Simulation summary

compound	space group	functional	energy gain on self-trapping of an excess electron [eV]	separation between the self-trapped electron level and the bottom of the conduction band [eV]
Ta3K3Si2O13	P-62m, #189	r2SCAN meta-GGA	0.12	0.87